Hf2Te (C2/m) by PBEsol → cell volume V 555.6 Å³, number of atoms in the cell 24
Na5Ga3F14 (P21/c) by r²SCAN → cell volume V (Z = 2) 536.8 Å³, volume per atom 12.20 Å³
Y5PtAu4 (P4/mmm) by PBEsol → cell volume V (Z = 1) 220.1 Å³, volume per atom 22.01 Å³
Na2PbF6 (P-31m) by r²SCAN → cell volume V 127.9 Å³, number of atoms in the cell 9
rock-salt AgCl by PBE → cell volume V (Z = 4) 176.6 Å³, volume per atom 22.07 Å³
BaCoSnTe4 (I-4) by PET-OMat-S (machine-learned potential) → cell volume V (14 atoms) 503.1 Å³, volume per atom 35.94 Å³
ZrWCu6 (Pmm2) by MACE-MPA-0 (machine-learned potential) → cell volume V (8 atoms) 109.0 Å³
AuScTe3 (P1) by r2SCAN+rVV10 → cell volume V 2239 Å³, number of atoms in the cell 80
CsZnBiBr6 (P312) by LDA → cell volume V (Z = 1) 327.1 Å³, volume per atom 36.35 Å³
ZnS (P3m1) by PET-OMAD-S (machine-learned potential) → cell volume V 384.5 Å³, number of atoms in the cell 20
Ba6ZrO8 (Fm-3m) by PBEsol → cell volume V (60 atoms) 1216 Å³
InAl3N2P2 (Pm) by PBE → cell volume V (8 atoms) 130.1 Å³, volume per atom 16.26 Å³